Calculated properties

| Compound | Symmetry | Functional | Interband contribution to ε2 at 3 eV | Interband contribution to ε2 at 5 eV |
|---|---|---|---|---|
| PuZn2P2 | P-3m1 | r²SCAN | 12 | 14 |